BaCaSn (Pnma, #62)
functional: r2SCAN
unit-cell volume: 457.8 Å³
number of atoms in the cell: 12

Zr3Pd2Pt2As4 (Fmm2)
functional: r2SCAN
unit-cell volume: 904.5 Å³
number of formula units Z: 4

PtNi3Ga4 (Cmmm)
functional: PBEsol
unit-cell volume (Z = 2): 201.4 Å³

Hg3ZnSeTe3 (R3m)
functional: Stillinger-Weber (force field)
unit-cell volume (hexagonal axes, 24 atoms): 740.9 Å³

ReSTe (P-6m2)
functional: rev-vdW-DF2
unit-cell volume (Z = 2): 126.5 Å³
volume per atom: 21.08 Å³

ZrTi3C4 (Cmmm, #65)
functional: MACE-MPA-0 (machine-learned potential)
unit-cell volume: 176.1 Å³
number of formula units Z: 2

cubic RbPbI3 (Pm-3m, #221)
functional: PBE
unit-cell volume: 260.7 Å³
number of atoms in the cell: 5

Y2PTe (R3m, #160)
functional: r2SCAN+rVV10
unit-cell volume (hexagonal axes): 309.6 Å³
number of atoms in the cell: 12

PbCaRu2O6 (I-42m, #121)
functional: PBE
unit-cell volume (20 atoms): 243.4 Å³

orthorhombic NaBF4
functional: PET-MAD-S 1.6 (machine-learned potential)
unit-cell volume (24 atoms): 277.6 Å³
volume per atom: 11.57 Å³

Nb6Mn6BeGeSi2As2 (P3, #143)
functional: r2SCAN
unit-cell volume: 264.8 Å³
number of formula units Z: 1
volume per atom: 14.71 Å³

MgCN2 (Pnma)
functional: N12
unit-cell volume (Z = 4): 164.7 Å³

Ba2LaTaO6 (C2/m)
functional: SevenNet-l3i5 (machine-learned potential)
unit-cell volume (20 atoms): 331.8 Å³

CsLiZnO2 (I-4m2, #119)
functional: PBEsol
unit-cell volume (10 atoms): 148.4 Å³
volume per atom: 14.84 Å³

Pa2U (P63mc)
functional: r2SCAN
unit-cell volume (Z = 2): 138.9 Å³
volume per atom: 23.15 Å³

ZnBi2 (P6/mmm, #191)
functional: PBEsol+SOC
unit-cell volume: 84.40 Å³
number of formula units Z: 1
volume per atom: 28.13 Å³

ThCr2Si2-type BaPd2As2 (I4/mmm)
functional: PBEsol
unit-cell volume: 205.7 Å³
number of atoms in the cell: 10
volume per atom: 20.57 Å³

Sc4ZrSe (C2/c, #15)
functional: MACE-MPA-0 (machine-learned potential)
unit-cell volume (24 atoms): 580.4 Å³

Rb3KCu2As2 (Pm, #6)
functional: PBEsol
unit-cell volume (8 atoms): 235.5 Å³
volume per atom: 29.44 Å³

ZrTa3Si4 (Pmm2)
functional: PBEsol
remark: doubtful
unit-cell volume (Z = 1): 129.1 Å³

Mg3Hg5S5Te3 (P3m1)
functional: PBEsol
unit-cell volume (16 atoms): 442.9 Å³
volume per atom: 27.68 Å³

BaPdIn2Ge (I4mm, #107)
functional: r2SCAN
unit-cell volume (10 atoms): 250.1 Å³

Na2CdTiO4 (I-4, #82)
functional: PBEsol
unit-cell volume: 238.9 Å³
number of formula units Z: 2
volume per atom: 14.93 Å³

Pt2CuIn (I4/mmm, #139)
functional: r2SCAN
unit-cell volume: 123.3 Å³
number of formula units Z: 2

BAsO4 (F-43m, #216)
functional: MS0
unit-cell volume (24 atoms): 369.7 Å³

Ca4LaTe5 (I4/mmm, #139)
functional: r2SCAN+rVV10
unit-cell volume (20 atoms): 647.0 Å³

Be3CdS4 (P-43m, #215)
functional: PBEsol+D3(BJ)
unit-cell volume (8 atoms): 129.6 Å³
volume per atom: 16.20 Å³

CuHg2GaTeS3 (Cm, #8)
functional: HSEsol
unit-cell volume: 375.2 Å³
number of atoms in the cell: 16

K2LiGdH6 (Fm-3m, #225)
functional: r2SCAN
unit-cell volume (40 atoms): 636.0 Å³
volume per atom: 15.90 Å³

NaSb5O8 (P-1)
functional: r2SCAN
unit-cell volume: 484.7 Å³
number of formula units Z: 2

Zn3SSe2 (I-4m2, #119)
functional: Stillinger-Weber (force field)
unit-cell volume: 262.7 Å³
number of atoms in the cell: 12

BaZnIn6 (P4/mmm, #123)
functional: HSE06
unit-cell volume: 223.3 Å³
number of atoms in the cell: 8
volume per atom: 27.91 Å³